First-principles data

Si: the Si(001) surface with 1 Ge and 3 H added, structure cc22c5 by PBEsol -> net change in energy since the start 0.29 eV